According to r²SCAN, barium peroxide [Cmce] has an avg. Bader vol. (Ba) of 24.3 Å³ and an avg. Bader vol. (O) of 14.2 Å³. At the r²SCAN level, Tl$_2$Au$_4$S$_3$ [Pmmn] shows an avg. Bader vol. (Tl) of 28.9 Å³, an avg. Bader vol. (Au) of 23.4 Å³ and an avg. Bader vol. (S) of 23.4 Å³. At the r2SCAN+rVV10 level, Li2HgCl4 [P-42m] shows an avg. Bader vol. (Li) of 3.6 Å³, an avg. Bader vol. (Hg) of 24.7 Å³ and an avg. Bader vol. (Cl) of 33.7 Å³. According to r2SCAN+U, LiFe2P3O10 [P21/m] has an avg. Bader vol. (Li) of 3.5 Å³, an avg. Bader vol. (Fe) of 9.9 Å³, an avg. Bader vol. (P) of 2.8 Å³ and an avg. Bader vol. (O) of 14.6 Å³. At the r2SCAN+rVV10 level, RbAgZnCl$_4$ [P2$_1$/m] shows an avg. Bader vol. (Rb) of 28.0 Å³, an avg. Bader vol. (Ag) of 20.3 Å³, an avg. Bader vol. (Zn) of 11.7 Å³ and an avg. Bader vol. (Cl) of 30.2 Å³. According to r2SCAN+U, Ni$_2$HfSnO$_6$ [R3] has an avg. Bader vol. (Ni) of 9.0 Å³, an avg. Bader vol. (Hf) of 10.0 Å³, an avg. Bader vol. (Sn) of 9.9 Å³ and an avg. Bader vol. (O) of 12.2 Å³. According to r2SCAN+rVV10, C11H15NO2 [P21] has an avg. Bader vol. (C) of 9.3 Å³, an avg. Bader vol. (H) of 5.9 Å³, an avg. Bader vol. (O) of 15.8 Å³ and an avg. Bader vol. (N) of 9.4 Å³. At the r2SCAN+rVV10 level, Cs2CuRuCl6 [P-3m1] shows an avg. Bader vol. (Cs) of 35.0 Å³, an avg. Bader vol. (Cu) of 11.3 Å³, an avg. Bader vol. (Ru) of 13.3 Å³ and an avg. Bader vol. (Cl) of 27.0 Å³. According to r2SCAN+rVV10, K$_2$TaI$_2$Br$_4$ [P-1] has an avg. Bader vol. (K) of 23.2 Å³, an avg. Bader vol. (Ta) of 14.1 Å³, an avg. Bader vol. (I) of 47.1 Å³ and an avg. Bader vol. (Br) of 37.9 Å³. At the r²SCAN level, Mg2IrAu [I4/mmm] shows an avg. Bader vol. (Mg) of 5.2 Å³, an avg. Bader vol. (Ir) of 27.5 Å³ and an avg. Bader vol. (Au) of 25.4 Å³. At the r²SCAN level, Sc$_2$Ir$_5$InB$_2$ [P4/mbm] shows an avg. Bader vol. (Sc) of 9.7 Å³, an avg. Bader vol. (Ir) of 18.8 Å³, an avg. Bader vol. (In) of 13.8 Å³ and an avg. Bader vol. (B) of 6.6 Å³. According to r2SCAN+rVV10, C16H13NO2S [Cc] has an avg. Bader vol. (C) of 9.7 Å³, an avg. Bader vol. (H) of 6.2 Å³, an avg. Bader vol. (O) of 14.7 Å³, an avg. Bader vol. (N) of 22.1 Å³ and an avg. Bader vol. (S) of 26.3 Å³. According to r²SCAN, CrPd$_5$Au$_2$ [I4/mmm] has an avg. Bader vol. (Cr) of 11.0 Å³, an avg. Bader vol. (Pd) of 15.5 Å³ and an avg. Bader vol. (Au) of 17.8 Å³. At the r2SCAN+rVV10 level, KYbGeSe$_4$ [P2$_1$] shows an avg. Bader vol. (K) of 22.0 Å³, an avg. Bader vol. (Yb) of 15.8 Å³, an avg. Bader vol. (Ge) of 14.6 Å³ and an avg. Bader vol. (Se) of 35.5 Å³. According to r²SCAN, MoMgB₄ [P6/mmm] has an avg. Bader vol. (Mg) of 4.9 Å³, an avg. Bader vol. (Mo) of 11.8 Å³ and an avg. Bader vol. (B) of 9.4 Å³. At the r²SCAN level, CaY$_5$Mg$_4$ [P4/mmm] shows an avg. Bader vol. (Ca) of 20.2 Å³, an avg. Bader vol. (Y) of 29.6 Å³ and an avg. Bader vol. (Mg) of 32.2 Å³.